Simulation summary

1. GaAlN2 in R-3m: DFT-PBEsol lattice constant a 2.926 Å, lattice constant c 14.34 Å, density 5.843 g/cm³, mean distance to the nearest neighbour 2.056 Å